- In$_2$Se$_5$ in C2/c, #15: r2SCAN+rVV10 energy per unit area required to peel a layer from the bulk 20.7 meV/Å^2, per-atom exfoliation energy 94 meV/atom, monolayer E$_{vac}$ − E$_{VBM}$ 5.58 eV, χ (monolayer) 3.66 eV